First-principles data

r2SCAN+U+rVV10 run on MnSbO4 (Cmmm) finished: conventional cell volume = 135.1 Å³, number of formula units Z = 2, volume per atom = 11.26 Å³
DFT (LDA) run on Cs2H2FI3 (Fmm2) finished: conventional cell volume = 1113 Å³, number of formula units Z = 4, volume per atom = 34.79 Å³
rev-vdW-DF2 run on B8 beryllium sulfide finished: conventional cell volume (4 atoms) = 49.35 Å³
DFT-r2SCAN run on Fe7Ni (Pmmm) finished: conventional cell volume = 93.08 Å³, number of formula units Z = 1
DFT-PBEsol run on VFeF6 (R-3) finished: conventional cell volume (hexagonal axes) = 329.1 Å³, number of formula units Z = 3, volume per atom = 13.71 Å³
PET-OMAD-S+D3(BJ) (machine-learned potential) run on inverse spinel magnesium orthostannate (Imma) finished: conventional cell volume = 318.8 Å³, number of atoms in the cell = 28
DFT-PBEsol run on Sc3In3GaN7 (R3m) finished: conventional cell volume (hexagonal axes, Z = 3) = 484.4 Å³
DFT-r2SCAN run on La6IrSn2 (P-62m) finished: conventional cell volume = 284.0 Å³, number of atoms in the cell = 9
DFT-r2SCAN run on TaNbSn (P4/nmm) finished: conventional cell volume = 116.7 Å³, number of formula units Z = 2
GFN1-xTB (tight binding) run on Ge5C (P-62m) finished: conventional cell volume (12 atoms) = 236.8 Å³, volume per atom = 19.73 Å³
DFT-HSE06 run on Y7Cu16GaO32 (P2) finished: conventional cell volume = 598.1 Å³, number of formula units Z = 1
TPSS run on cesium hexafluoronickelate(IV) (Fm-3m) finished: conventional cell volume (Z = 4) = 737.4 Å³
DFT-r2SCAN run on Na2ZnSnO4 (Pc) finished: conventional cell volume (Z = 2) = 232.3 Å³
DFT-r2SCAN run on Sc2In2TeSe3 (R3m) finished: conventional cell volume (hexagonal axes) = 1313 Å³, number of formula units Z = 6
DFT-PBEsol run on NaAg2BiBr4Cl2 (P1) finished: conventional cell volume = 279.1 Å³, number of formula units Z = 1
DFT-r2SCAN run on Li2CoCrS4 (C2/m) finished: conventional cell volume (Z = 2) = 240.0 Å³
PBE0 run on Ba3SrLa8F32 (P1) finished: conventional cell volume = 644.2 Å³, number of formula units Z = 1, volume per atom = 14.64 Å³
r2SCAN+D4 run on TiNbS6 (Cm) finished: conventional cell volume = 608.0 Å³, number of formula units Z = 4, volume per atom = 19.00 Å³
PET-OMat-S (machine-learned potential) run on YAgAl (P-6m2) finished: conventional cell volume (6 atoms) = 131.5 Å³
DFT-r2SCAN run on simple cubic bismuth finished: conventional cell volume = 34.53 Å³, number of atoms in the cell = 1
DFT-r2SCAN run on Ba2In2P2O (I4/mmm) finished: conventional cell volume = 354.3 Å³, number of atoms in the cell = 14
DFT-r2SCAN run on tantalum tetrachloride (C2/m) finished: conventional cell volume (20 atoms) = 522.8 Å³, volume per atom = 26.14 Å³
DFT-HSE06 run on NiFe3O6 (Cmmm) finished: conventional cell volume = 207.0 Å³, number of atoms in the cell = 20, volume per atom = 10.35 Å³
PET-MAD-S 1.6 (machine-learned potential) run on GeSiC2 (P63mc) finished: conventional cell volume = 89.13 Å³, number of formula units Z = 2
DFT-r2SCAN run on Ho2ScRu2Si3 (Amm2) finished: conventional cell volume = 581.1 Å³, number of formula units Z = 4, volume per atom = 18.16 Å³
DFT-PBEsol run on VMoP2 (P-3m1) finished: conventional cell volume (Z = 1) = 53.89 Å³
DFT-PBEsol run on Sr2Cd3ZnGa4 (P-4m2) finished: conventional cell volume = 222.8 Å³, number of formula units Z = 1, volume per atom = 22.28 Å³
DFT-HSE06 run on Zn2GaMg (P-1) finished: conventional cell volume = 69.05 Å³, number of atoms in the cell = 4, volume per atom = 17.26 Å³
SevenNet-0 (machine-learned potential) run on sodium niobate (P4mm) finished: conventional cell volume = 65.79 Å³, number of formula units Z = 1, volume per atom = 13.16 Å³
WC run on Zr2NbSnTe8 (P2/m) finished: conventional cell volume (Z = 1) = 355.0 Å³
vdW-DF2 run on Ag4InSn2Sb (I4/mmm) finished: conventional cell volume = 448.3 Å³, number of formula units Z = 2
PET-MAD-S 1.6 (machine-learned potential) run on In4AlGa3N7As (Pm) finished: conventional cell volume (16 atoms) = 229.7 Å³, volume per atom = 14.36 Å³